Computed values

Ga<sub>3</sub>Pd<sub>12</sub>Nb in #123 | r2SCAN | E above hull: 28 meV per atom | cohesive energy: 4.49 eV atom⁻¹ | DOS at E<sub>F</sub>: 0.54 per eV per atom | bare Sommerfeld coefficient: 20.5 mJ/(mol K²) | crystallographic density D<sub>x</sub>: 11.05 g/cm³
Au<sub>5</sub>Nb in #10 | PBEsol+DMFT | γ<sub>el</sub>: 20.328 mJ/(mol K²)